DFT results

| crystal | space group | system | functional | remark | result |
|---|---|---|---|---|---|
| C14 HfAl2 | P63/mmc | holes | r2SCAN + spin-orbit coupling | The undoped crystal's own electrons and holes change the coefficient by 10 μV/K or more up to 10²¹ per cm³ at 300 K, up to 10²¹ at 600 K and up to 10²¹ at 900 K, and the second set's often at heavier doping and lower temperature too. Those values, of which some even have their sign reversed, hang on the overlap, and on giving electrons and holes the same relaxation time. HSE06 gives these bands no gap | highest power factor over relaxation time (300 K) 12 ×10¹⁰ W/(m K² s); highest power factor over relaxation time (600 K) 11 ×10¹⁰ W/(m K² s) |
| 6H-ZnSe | P63mc | holes | r2SCAN + spin-orbit coupling | - | highest power factor over relaxation time (300 K) 5.6 ×10¹⁰ W/(m K² s); highest power factor over relaxation time (900 K) 28 ×10¹⁰ W/(m K² s) |
| rubidium hexaiodotellurate (Rb<sub>2</sub>TeI<sub>6</sub>) | Fm-3m | electrons | r2SCAN + spin-orbit coupling | - | highest power factor over relaxation time (300 K) 8.4 ×10¹⁰ W/(m K² s); highest power factor over relaxation time (600 K) 22 ×10¹⁰ W/(m K² s); highest power factor over relaxation time (900 K) 34 ×10¹⁰ W/(m K² s) |
| La<sub>3</sub>Mg<sub>2</sub>Sb<sub>3</sub>O<sub>14</sub> | R-3m | electrons | r2SCAN + spin-orbit coupling | - | highest power factor over relaxation time (300 K) 2.7 ×10¹⁰ W/(m K² s); highest power factor over relaxation time (600 K) 7.3 ×10¹⁰ W/(m K² s); highest power factor over relaxation time (900 K) 13 ×10¹⁰ W/(m K² s) |
| C<sub>12</sub>H<sub>6</sub>N<sub>4</sub>O<sub>2</sub>Zn | Pc | holes | r2SCAN + spin-orbit coupling | - | highest power factor over relaxation time (300 K) 5.4 ×10¹⁰ W/(m K² s); highest power factor over relaxation time (600 K) 10 ×10¹⁰ W/(m K² s); highest power factor over relaxation time (900 K) 13 ×10¹⁰ W/(m K² s) |
| Ba<sub>2</sub>SrWO<sub>6</sub> | R-3 | electrons | HSE06 + spin-orbit coupling | - | highest power factor over relaxation time (300 K) 14 ×10¹⁰ W/(m K² s); highest power factor over relaxation time (600 K) 35 ×10¹⁰ W/(m K² s); highest power factor over relaxation time (900 K) 50 ×10¹⁰ W/(m K² s) |
| Ba<sub>2</sub>YInS<sub>5</sub> | Cmc2<sub>1</sub> | holes | r2SCAN + spin-orbit coupling | - | highest power factor over relaxation time (with a coefficient of at least 100 microvolt per K, 300 K) 5.4 ×10¹⁰ W/(m K² s) |
| Zn<sub>2</sub>Sn<sub>2</sub>AsP<sub>3</sub> | C2 | holes | r2SCAN + spin-orbit coupling | The undoped crystal's own electrons and holes change the coefficient by 10 μV/K or more up to 10¹⁸ per cm³ at 900 K, and the second set's often at heavier doping and lower temperature too. Those values hang on the gap, and on giving electrons and holes the same relaxation time. r2SCAN usually makes a gap too narrow. HSE06 gives these bands a gap of 1.37 eV | highest power factor over relaxation time (with a coefficient of at least 100 microvolt per K, 300 K) 11 ×10¹⁰ W/(m K² s) |
| barium metatantalate (BaTa<sub>2</sub>O<sub>6</sub>) | Pbam | electrons | HSE06 + spin-orbit coupling | - | highest power factor over relaxation time (300 K) 8.0 ×10¹⁰ W/(m K² s); highest power factor over relaxation time (600 K) 25 ×10¹⁰ W/(m K² s); highest power factor over relaxation time (900 K) 42 ×10¹⁰ W/(m K² s) |
| Cu<sub>2</sub>TiS<sub>3</sub> | C2/m | holes | r2SCAN + spin-orbit coupling | The undoped crystal's own electrons and holes change the coefficient by 10 μV/K or more up to 10¹⁹ per cm³ at 600 K and up to 10²⁰ at 900 K, and the second set's often at heavier doping and lower temperature too. Those values hang on the gap, and on giving electrons and holes the same relaxation time. r2SCAN usually makes a gap too narrow | highest power factor over relaxation time (300 K) 15 ×10¹⁰ W/(m K² s); highest power factor over relaxation time (600 K) 33 ×10¹⁰ W/(m K² s); highest power factor over relaxation time (900 K) 49 ×10¹⁰ W/(m K² s) |
| Ag<sub>3</sub>TaSe<sub>2</sub>S<sub>2</sub> | Cmm2 | holes | HSE06 + spin-orbit coupling | - | highest power factor over relaxation time (300 K) 14 ×10¹⁰ W/(m K² s); highest power factor over relaxation time (600 K) 38 ×10¹⁰ W/(m K² s); highest power factor over relaxation time (900 K) 56 ×10¹⁰ W/(m K² s) |
| PbGaO(BO<sub>3</sub>) | Pnma | holes | r2SCAN + spin-orbit coupling | - | highest power factor over relaxation time (300 K) 8.7 ×10¹⁰ W/(m K² s); highest power factor over relaxation time (600 K) 19 ×10¹⁰ W/(m K² s); highest power factor over relaxation time (900 K) 25 ×10¹⁰ W/(m K² s) |
| double perovskite Sr<sub>2</sub>LaBiO<sub>6</sub> | - | electrons | r2SCAN + spin-orbit coupling | - | highest power factor over relaxation time (300 K) 7.5 ×10¹⁰ W/(m K² s); highest power factor over relaxation time (600 K) 23 ×10¹⁰ W/(m K² s); highest power factor over relaxation time (900 K) 36 ×10¹⁰ W/(m K² s) |
| ZrGeTe<sub>3</sub>Se | Cmc2<sub>1</sub> | electrons | r2SCAN + spin-orbit coupling | The undoped crystal's own electrons and holes change the coefficient by 10 μV/K or more up to 10¹⁸ per cm³ at 600 K and up to 10¹⁹ at 900 K, and the second set's often at heavier doping and lower temperature too. Those values hang on the gap, and on giving electrons and holes the same relaxation time. r2SCAN usually makes a gap too narrow. HSE06 gives these bands a gap of 0.84 eV | highest power factor over relaxation time (300 K) 7.7 ×10¹⁰ W/(m K² s); highest power factor over relaxation time (600 K) 17 ×10¹⁰ W/(m K² s); highest power factor over relaxation time (900 K) 23 ×10¹⁰ W/(m K² s) |
| BaSiTe3 | P-1 | electrons | r2SCAN + spin-orbit coupling | The undoped crystal's own electrons and holes change the coefficient by 10 μV/K or more up to 10¹⁸ per cm³ at 900 K, and the second set's often at heavier doping and lower temperature too. Those values hang on the gap, and on giving electrons and holes the same relaxation time. r2SCAN usually makes a gap too narrow. HSE06 gives these bands a gap of 1.43 eV | highest power factor over relaxation time (300 K) 14 ×10¹⁰ W/(m K² s); highest power factor over relaxation time (600 K) 28 ×10¹⁰ W/(m K² s); highest power factor over relaxation time (900 K) 38 ×10¹⁰ W/(m K² s) |
| Ta<sub>3</sub>S<sub>2</sub> | Aem2 | holes | r2SCAN + spin-orbit coupling | The undoped crystal's own electrons and holes change the coefficient by 10 μV/K or more up to 10²⁰ per cm³ at 300 K, up to 10²⁰ at 600 K and up to 10²¹ at 900 K, and the second set's often at heavier doping and lower temperature too. Those values hang on the overlap, and on giving electrons and holes the same relaxation time. r2SCAN can close a real gap. HSE06 gives these bands no gap | highest power factor over relaxation time (300 K) 5.1 ×10¹⁰ W/(m K² s); highest power factor over relaxation time (600 K) 8.8 ×10¹⁰ W/(m K² s); highest power factor over relaxation time (900 K) 13 ×10¹⁰ W/(m K² s) |
| Sr<sub>3</sub>SeO<sub>6</sub> | P2<sub>1</sub>/c | electrons | HSE06 + spin-orbit coupling | - | highest power factor over relaxation time (300 K) 11 ×10¹⁰ W/(m K² s); highest power factor over relaxation time (600 K) 32 ×10¹⁰ W/(m K² s); highest power factor over relaxation time (900 K) 50 ×10¹⁰ W/(m K² s) |
| ThTa<sub>2</sub>O<sub>7</sub> | C2/m | holes | r2SCAN + spin-orbit coupling | - | highest power factor over relaxation time (300 K) 12 ×10¹⁰ W/(m K² s); highest power factor over relaxation time (600 K) 17 ×10¹⁰ W/(m K² s); highest power factor over relaxation time (900 K) 18 ×10¹⁰ W/(m K² s) |
| AgCd<sub>2</sub>GaSe<sub>4</sub> | Pm | holes | r2SCAN + spin-orbit coupling | The undoped crystal's own electrons and holes change the coefficient by 10 μV/K or more up to 10²⁰ per cm³ at 300 K, up to 10²⁰ at 600 K and up to 10²⁰ at 900 K, and the second set's often at heavier doping and lower temperature too. Those values, of which some even have their sign reversed, hang on the gap, and on giving electrons and holes the same relaxation time. r2SCAN usually makes a gap too narrow. HSE06 gives these bands a gap of 0.02 eV | highest power factor over relaxation time (300 K) 11 ×10¹⁰ W/(m K² s); highest power factor over relaxation time (600 K) 16 ×10¹⁰ W/(m K² s); highest power factor over relaxation time (900 K) 16 ×10¹⁰ W/(m K² s) |
| CuPt-ordered GaAs<sub>0.5</sub>P<sub>0.5</sub> | R3m | holes | r2SCAN + spin-orbit coupling | - | highest power factor over relaxation time (300 K) 8.8 ×10¹⁰ W/(m K² s); highest power factor over relaxation time (600 K) 31 ×10¹⁰ W/(m K² s); highest power factor over relaxation time (900 K) 60 ×10¹⁰ W/(m K² s) |
| BaSn<sub>3</sub>O<sub>4</sub> | P-62c | electrons | r2SCAN + spin-orbit coupling | - | highest power factor over relaxation time (with a coefficient of at least 100 microvolt per K, 300 K) 13 ×10¹⁰ W/(m K² s) |
| La<sub>3</sub>AgGeS<sub>7</sub> | P6<sub>3</sub> | electrons | HSE06 + spin-orbit coupling | - | highest power factor over relaxation time (300 K) 7.1 ×10¹⁰ W/(m K² s); highest power factor over relaxation time (600 K) 13 ×10¹⁰ W/(m K² s); highest power factor over relaxation time (900 K) 17 ×10¹⁰ W/(m K² s) |
| BaTa<sub>2</sub>N<sub>4</sub> | Cc | electrons | r2SCAN + spin-orbit coupling | - | highest power factor over relaxation time (300 K) 13 ×10¹⁰ W/(m K² s); highest power factor over relaxation time (600 K) 24 ×10¹⁰ W/(m K² s); highest power factor over relaxation time (900 K) 29 ×10¹⁰ W/(m K² s) |
| Ti<sub>2</sub>FePtSb<sub>2</sub> | I-42d | holes | HSE06 + spin-orbit coupling | - | highest power factor over relaxation time (300 K) 23 ×10¹⁰ W/(m K² s); highest power factor over relaxation time (600 K) 53 ×10¹⁰ W/(m K² s); highest power factor over relaxation time (900 K) 68 ×10¹⁰ W/(m K² s) |